crystal  symmetry  functional  conventional cell volume [Å³]  number of atoms in the cell
BaAl$_{2}$TiO$_{6}$  #123  DFT-r2SCAN  102.7  10